Simulation summary

* orthorhombic Zn₃Cd₂S₂Se₃ (No. 44): DFT (r2SCAN) unit cell volume 473.1 Å³, number of formula units Z 2, volume per atom 23.66 Å³
* rhombohedral BiSbS₃ (No. 160): DFT-PBEsol cell volume V (hexagonal axes, 15 atoms) 337.0 Å³
* orthorhombic ZrPbO₃ (No. 38): DFT (r2SCAN) volume of the conventional unit cell (10 atoms) 146.9 Å³
* monoclinic CdAg₂GeTe₂Se₂ (No. 5): DFT (r2SCAN) cell volume (16 atoms) 466.7 Å³, volume per atom 29.17 Å³
* trigonal Pt₃TiS₆Se₂ (No. 156): rVV10 unit cell volume (Z = 1) 242.9 Å³, volume per atom 20.24 Å³
* Cr2Sn (I4/mmm): PET-OMat-S (machine-learned potential) conventional cell volume (Z = 2) 88.31 Å³
* hexagonal SnGaFe₆ (No. 187): DFT-PBEsol cell volume V (8 atoms) 98.96 Å³, volume per atom 12.37 Å³
* Ta8Al (I4/mmm): MS0 unit cell volume 312.6 Å³, number of formula units Z 2
* NbPt8 (I4/mmm): DFT-PBEsol unit cell volume 272.6 Å³, number of formula units Z 2, volume per atom 15.14 Å³
* YSc2In3N6 (C2/m): DFT-PBEsol unit cell volume (Z = 2) 299.2 Å³
* tetragonal HfYGe (No. 139): PET-MAD-S 1.6 (machine-learned potential) volume of the unit cell 275.7 Å³, number of atoms in the cell 12
* cubic SnBa₃S₄ (No. 221): r²SCAN+rVV10 volume of the unit cell (8 atoms) 245.8 Å³
* hexagonal AgYbGe (No. 189): r²SCAN+D3 volume of the unit cell 181.4 Å³, number of formula units Z 3, volume per atom 20.16 Å³
* orthorhombic CuTl₂Cl₃F (No. 65): DFT (r2SCAN) conventional cell volume 322.6 Å³, number of atoms in the cell 14
* trigonal Th₂PtOCl (No. 164): r²SCAN+rVV10 unit-cell volume 238.1 Å³, number of atoms in the cell 10
* monoclinic BiNb₂N₆ (No. 12): DFT-PBEsol volume of the unit cell (Z = 2) 245.3 Å³